{"compound": "SF4", "space_group": "Fdd2", "method": "HSE06+D3", "unit-cell volume (Z = 8) [Å³]": 665.2, "volume per atom [Å³]": 16.63}
{"compound": "SrSc2S2Se2", "space_group": "Cccm", "method": "vdW-DF3-opt1", "cell volume [Å³]": 740.4, "number of formula units Z": 4, "volume per atom [Å³]": 26.44}
{"compound": "As1 Ga4 P2 Sb1", "space_group": "I-4", "method": "DFT-PBEsol", "unit cell volume [Å³]": 361.5, "number of formula units Z": 2}
{"compound": "Ba1 Bi1 I1 O2", "space_group": "Cmcm", "method": "DFT-HSE06", "unit cell volume (Z = 4) [Å³]": 512.6}
{"compound": "ZnAl4Sb4S", "space_group": "R3m", "method": "WC", "unit cell volume (hexagonal axes) [Å³]": 827.2, "number of atoms in the cell": 30, "volume per atom [Å³]": 27.57}
{"compound": "Ge1 Ni4 S8 Sn1", "space_group": "F-43m", "method": "DFT-PBEsol", "volume of the unit cell [Å³]": 953.6, "number of formula units Z": 4}
{"compound": "cubic Mg2Sn", "method": "DFT (LDA)", "volume of the conventional unit cell [Å³]": 295.4, "number of formula units Z": 4}
{"compound": "Ta2MoCB2", "space_group": "Pm", "method": "DFT-PBEsol", "volume of the conventional unit cell [Å³]": 68.54, "number of formula units Z": 1}